Computed values

r2SCAN run on NiAsSe (#198) finished: volume of the unit cell = 199.4 Å³, number of formula units Z = 4, volume per atom = 16.62 Å³
r2SCAN run on PdGeSe (Pca21) finished: unit-cell volume = 224.9 Å³, number of formula units Z = 4
r2SCAN+D4 run on C34H24O2 (C2/c) finished: unit cell volume (Z = 4) = 2283 Å³
PBEsol run on Fe3AlSiGe (#99) finished: volume of the conventional unit cell (6 atoms) = 66.84 Å³
PBEsol run on HfAu2CuZn2 (#12) finished: unit-cell volume = 190.4 Å³, number of atoms in the cell = 12
AM05 run on MgZnSeTe (#160) finished: unit cell volume (hexagonal axes) = 338.6 Å³, number of formula units Z = 3, volume per atom = 28.22 Å³
SevenNet-l3i5 (machine-learned potential) run on Pb2MgWO6 (#14) finished: cell volume = 264.5 Å³, number of atoms in the cell = 20, volume per atom = 13.23 Å³
r2SCAN run on HfTcH (#123) finished: unit cell volume = 37.29 Å³, number of atoms in the cell = 3